GGA-PBEsol gives orthorhombic NbAl [Cmmm] a unit-cell volume of 66.03 Å³ and a number of formula units Z of 2.
r²SCAN gives monoclinic Na₇AgPd₄Te₇Se [Cm] a unit-cell volume (40 atoms) of 1048 Å³.
r²SCAN gives rhombohedral CoPt₇N₁₆ [R-3] a unit-cell volume (hexagonal axes, Z = 3) of 659.5 Å³ and a volume per atom of 9.160 Å³.
GGA-PBEsol predicts that tetragonal Cu₂In₅GaP₄S₄ [I-42m] has a unit-cell volume (32 atoms) of 715.4 Å³.